Simulation summary

We ran PET-MAD-S 1.6 (machine-learned potential) on tetragonal CuGaHg2S4 (I-42m) and found that its unit cell volume (Z = 2) is 353.7 Å³.